DFT results

| compound | symmetry | case | functional | result |
|---|---|---|---|---|
| WTiMo₂S₈ | P-6m2, hexagonal | - | LDA+SOC | density of states within about 0.4 eV of the Fermi level 0.153 states/eV per atom |
| PbCd$_3$Se$_3$Te | Pmm2, #25 | As-on-Te substitution, 1 in 4 | HSE06 | calculated widest gap near the Fermi level 1.932 eV; calculated gap between filled and empty levels 0.000 eV |